Calculated properties

Ag2Br3 (space group C2/m) | r2SCAN+rVV10 | plasma frequency: 2.19 eV | rms Fermi velocity: 2.96 ×10⁵ m/s | resistivity times mean free path: 33.3 ×10⁻¹⁶ Ω m² | lowest plasma frequency: 0.51 eV | highest plasma frequency: 3.27 eV | resistivity times mean free path along best axis: 16.2 ×10⁻¹⁶ Ω m²
AlB2-type uranium disilicide | r2SCAN | plasma frequency: 2.77 eV | rms Fermi velocity: 2.81 ×10⁵ m/s | resistivity times mean free path: 21.0 ×10⁻¹⁶ Ω m² | lowest plasma frequency: 1.96 eV | highest plasma frequency: 3.09 eV | resistivity times mean free path along best axis: 17.5 ×10⁻¹⁶ Ω m²
YbPtSi (space group Pnma) | r2SCAN | plasma frequency: 3.01 eV | rms Fermi velocity: 2.63 ×10⁵ m/s | resistivity times mean free path: 15.8 ×10⁻¹⁶ Ω m² | lowest plasma frequency: 2.14 eV | highest plasma frequency: 3.77 eV | resistivity times mean free path along best axis: 10.2 ×10⁻¹⁶ Ω m²
PdCu4Al5 (space group P4/mmm) | r2SCAN | plasma frequency: 6.16 eV | rms Fermi velocity: 9.26 ×10⁵ m/s | resistivity times mean free path: 13.2 ×10⁻¹⁶ Ω m² | lowest plasma frequency: 4.90 eV | highest plasma frequency: 6.70 eV | resistivity times mean free path along best axis: 11.2 ×10⁻¹⁶ Ω m²
V5W2Fe (space group I4/mmm) | r2SCAN | plasma frequency: 4.26 eV | rms Fermi velocity: 3.63 ×10⁵ m/s | resistivity times mean free path: 11.0 ×10⁻¹⁶ Ω m² | lowest plasma frequency: 3.29 eV | highest plasma frequency: 4.66 eV | resistivity times mean free path along best axis: 9.04 ×10⁻¹⁶ Ω m²
Ta6Ru5Pt (space group Immm) | r2SCAN | plasma frequency: 4.84 eV | rms Fermi velocity: 4.19 ×10⁵ m/s | resistivity times mean free path: 9.81 ×10⁻¹⁶ Ω m² | lowest plasma frequency: 4.53 eV | highest plasma frequency: 5.03 eV | resistivity times mean free path along best axis: 9.46 ×10⁻¹⁶ Ω m²
Sr2Pd3Ge (space group R-3m) | r2SCAN | plasma frequency: 4.27 eV | rms Fermi velocity: 5.91 ×10⁵ m/s | resistivity times mean free path: 17.4 ×10⁻¹⁶ Ω m² | lowest plasma frequency: 3.61 eV | highest plasma frequency: 5.36 eV | resistivity times mean free path along best axis: 11.7 ×10⁻¹⁶ Ω m²
SrMg11Au (space group C2/m) | r2SCAN | plasma frequency: 4.73 eV | rms Fermi velocity: 6.56 ×10⁵ m/s | resistivity times mean free path: 15.6 ×10⁻¹⁶ Ω m² | lowest plasma frequency: 4.57 eV | highest plasma frequency: 5.02 eV | resistivity times mean free path along best axis: 14.9 ×10⁻¹⁶ Ω m²
AuInSn (space group Pnma) | r2SCAN | plasma frequency: 5.94 eV | rms Fermi velocity: 10.1 ×10⁵ m/s | resistivity times mean free path: 14.8 ×10⁻¹⁶ Ω m² | lowest plasma frequency: 5.70 eV | highest plasma frequency: 6.08 eV | resistivity times mean free path along best axis: 14.2 ×10⁻¹⁶ Ω m²
Mg2RuIrSn4 (space group Amm2) | r2SCAN | plasma frequency: 3.68 eV | rms Fermi velocity: 5.65 ×10⁵ m/s | resistivity times mean free path: 21.4 ×10⁻¹⁶ Ω m² | lowest plasma frequency: 2.73 eV | highest plasma frequency: 4.35 eV | resistivity times mean free path along best axis: 15.3 ×10⁻¹⁶ Ω m²
CaAuInAl (space group Amm2) | r2SCAN | plasma frequency: 4.21 eV | rms Fermi velocity: 7.27 ×10⁵ m/s | resistivity times mean free path: 22.0 ×10⁻¹⁶ Ω m² | lowest plasma frequency: 3.47 eV | highest plasma frequency: 5.11 eV | resistivity times mean free path along best axis: 15.4 ×10⁻¹⁶ Ω m²
In9Ga2Bi (space group P4/mmm) | r2SCAN | plasma frequency: 7.60 eV | rms Fermi velocity: 10.8 ×10⁵ m/s | resistivity times mean free path: 10.1 ×10⁻¹⁶ Ω m² | lowest plasma frequency: 7.43 eV | highest plasma frequency: 7.68 eV | resistivity times mean free path along best axis: 9.68 ×10⁻¹⁶ Ω m²
Ba2CaIn3Sn4 (space group P-4m2) | r2SCAN | plasma frequency: 3.63 eV | rms Fermi velocity: 5.74 ×10⁵ m/s | resistivity times mean free path: 23.5 ×10⁻¹⁶ Ω m² | lowest plasma frequency: 3.45 eV | highest plasma frequency: 3.71 eV | resistivity times mean free path along best axis: 21.5 ×10⁻¹⁶ Ω m²
Sc2PdZn (space group P4/mmm) | r2SCAN | plasma frequency: 4.90 eV | rms Fermi velocity: 5.23 ×10⁵ m/s | resistivity times mean free path: 11.1 ×10⁻¹⁶ Ω m² | lowest plasma frequency: 4.54 eV | highest plasma frequency: 5.07 eV | resistivity times mean free path along best axis: 10.5 ×10⁻¹⁶ Ω m²
VMnCoIr (space group Pmmm) | r2SCAN | plasma frequency: 4.06 eV | rms Fermi velocity: 4.16 ×10⁵ m/s | resistivity times mean free path: 12.9 ×10⁻¹⁶ Ω m² | lowest plasma frequency: 3.34 eV | highest plasma frequency: 4.38 eV | resistivity times mean free path along best axis: 11.2 ×10⁻¹⁶ Ω m²
Ba2IrPdGe (space group P4/nmm) | r2SCAN | plasma frequency: 2.16 eV | rms Fermi velocity: 4.15 ×10⁵ m/s | resistivity times mean free path: 45.2 ×10⁻¹⁶ Ω m² | lowest plasma frequency: 1.34 eV | highest plasma frequency: 2.47 eV | resistivity times mean free path along best axis: 34.5 ×10⁻¹⁶ Ω m²